CrFe4Rh (F-43m), +2.25% biaxial strain in the (001) plane by r²SCAN => net magnetic moment μ 2.56 Bohr magnetons per atom